{"formula": "LaPd4Ge", "sg": "Cmmm", "xc": "DFT-r2SCAN", "energy above the convex hull [meV per atom]": 0.0, "E_coh [eV/atom]": 4.82, "total DOS at the Fermi energy [per eV per atom]": 0.47, "bare Sommerfeld coefficient [mJ/(mol K²)]": 6.60, "ρ [g/cm³]": 9.72}
{"formula": "InPaGe2", "sg": "P4/mmm, tetragonal", "xc": "DFT-r2SCAN", "energy above the convex hull [meV per atom]": 0.0, "E_coh [eV/atom]": 4.50, "total DOS at the Fermi energy [per eV per atom]": 0.77, "bare Sommerfeld coefficient [mJ/(mol K²)]": 7.28, "ρ [g/cm³]": 9.71, "formation energy E_f calculated with spin–orbit coupling (SOC) [eV/atom]": -0.377}
{"formula": "Mn17Y2C3", "sg": "R3, rhombohedral", "xc": "DFT-r2SCAN", "energy above the convex hull [meV per atom]": 26, "E_coh [eV/atom]": 4.00, "total DOS at the Fermi energy [per eV per atom]": 0.79, "bare Sommerfeld coefficient [mJ/(mol K²)]": 40.9, "ρ [g/cm³]": 6.25}
{"formula": "Ga3Au4CaBa2", "sg": "P-4m2, tetragonal", "xc": "DFT-r2SCAN", "energy above the convex hull [meV per atom]": 89, "E_coh [eV/atom]": 3.49, "total DOS at the Fermi energy [per eV per atom]": 0.55, "bare Sommerfeld coefficient [mJ/(mol K²)]": 12.9, "ρ [g/cm³]": 8.87, "formation energy E_f calculated with spin–orbit coupling (SOC) [eV/atom]": -0.660}
{"formula": "PtZrSc2O", "sg": "P4/mmm, tetragonal", "xc": "DFT-r2SCAN", "energy above the convex hull [meV per atom]": 118, "E_coh [eV/atom]": 6.23, "total DOS at the Fermi energy [per eV per atom]": 0.75, "bare Sommerfeld coefficient [mJ/(mol K²)]": 8.90, "ρ [g/cm³]": 7.99, "formation energy E_f calculated with spin–orbit coupling (SOC) [eV/atom]": -1.775}
{"formula": "Sn2KBr6", "sg": "C2/m, monoclinic", "xc": "r2SCAN+rVV10", "energy above the convex hull [meV per atom]": 87, "E_coh [eV/atom]": 2.87, "total DOS at the Fermi energy [per eV per atom]": 0.13, "bare Sommerfeld coefficient [mJ/(mol K²)]": 2.79, "ρ [g/cm³]": 3.91, "formation energy E_f calculated with spin–orbit coupling (SOC) [eV/atom]": -1.005}
{"formula": "Pd9TaZr2", "sg": "P4/mmm, tetragonal", "xc": "DFT-r2SCAN", "energy above the convex hull [meV per atom]": 86, "E_coh [eV/atom]": 5.33, "total DOS at the Fermi energy [per eV per atom]": 0.65, "bare Sommerfeld coefficient [mJ/(mol K²)]": 18.2, "ρ [g/cm³]": 11.61, "formation energy E_f calculated with spin–orbit coupling (SOC) [eV/atom]": -0.640}
{"formula": "Ga3ZnHf2", "sg": "Cmmm, orthorhombic", "xc": "DFT-r2SCAN", "energy above the convex hull [meV per atom]": 31, "E_coh [eV/atom]": 4.25, "total DOS at the Fermi energy [per eV per atom]": 0.35, "bare Sommerfeld coefficient [mJ/(mol K²)]": 4.98, "ρ [g/cm³]": 10.28, "formation energy E_f calculated with spin–orbit coupling (SOC) [eV/atom]": -0.465}
{"formula": "InPd2Ca8", "sg": "C2/m, monoclinic", "xc": "DFT-r2SCAN", "energy above the convex hull [meV per atom]": 64, "E_coh [eV/atom]": 2.86, "total DOS at the Fermi energy [per eV per atom]": 0.59, "bare Sommerfeld coefficient [mJ/(mol K²)]": 15.4, "ρ [g/cm³]": 3.10}
{"formula": "CuSr", "sg": "P63/mmc, hexagonal", "xc": "r2SCAN+rVV10", "energy above the convex hull [meV per atom]": 0.0, "E_coh [eV/atom]": 3.09, "total DOS at the Fermi energy [per eV per atom]": 0.50, "bare Sommerfeld coefficient [mJ/(mol K²)]": 2.36, "ρ [g/cm³]": 4.10}
{"formula": "TiNbP2", "sg": "P-3m1", "xc": "DFT-r2SCAN", "energy above the convex hull [meV per atom]": 99, "E_coh [eV/atom]": 5.58, "total DOS at the Fermi energy [per eV per atom]": 0.64, "bare Sommerfeld coefficient [mJ/(mol K²)]": 6.04, "ρ [g/cm³]": 5.27}
{"formula": "Sc6Si2TeSe3", "sg": "C2/m, monoclinic", "xc": "DFT-r2SCAN", "energy above the convex hull [meV per atom]": 33, "E_coh [eV/atom]": 5.04, "total DOS at the Fermi energy [per eV per atom]": 0.33, "bare Sommerfeld coefficient [mJ/(mol K²)]": 9.5, "ρ [g/cm³]": 4.46, "formation energy E_f calculated with spin–orbit coupling (SOC) [eV/atom]": -1.424}
{"formula": "CoBaSi2", "sg": "R-3m, rhombohedral", "xc": "DFT-r2SCAN", "energy above the convex hull [meV per atom]": 88, "E_coh [eV/atom]": 4.44, "total DOS at the Fermi energy [per eV per atom]": 0.41, "bare Sommerfeld coefficient [mJ/(mol K²)]": 3.84, "ρ [g/cm³]": 5.18}
{"formula": "In2Pd2Y", "sg": "P21/m, monoclinic", "xc": "DFT-r2SCAN", "energy above the convex hull [meV per atom]": 34, "E_coh [eV/atom]": 4.17, "total DOS at the Fermi energy [per eV per atom]": 0.35, "bare Sommerfeld coefficient [mJ/(mol K²)]": 4.15, "ρ [g/cm³]": 8.29}
{"formula": "PdRhNi2", "sg": "I4/mmm, tetragonal", "xc": "DFT-r2SCAN", "energy above the convex hull [meV per atom]": 56, "E_coh [eV/atom]": 4.66, "total DOS at the Fermi energy [per eV per atom]": 1.06, "bare Sommerfeld coefficient [mJ/(mol K²)]": 9.96, "ρ [g/cm³]": 10.72}
{"formula": "Fr2K(CO3)2", "sg": "C2/m", "xc": "DFT-r2SCAN", "energy above the convex hull [meV per atom]": 11, "total DOS at the Fermi energy [per eV per atom]": 0.84, "bare Sommerfeld coefficient [mJ/(mol K²)]": 21.8, "ρ [g/cm³]": 4.85, "formation energy E_f calculated with spin–orbit coupling (SOC) [eV/atom]": -1.705}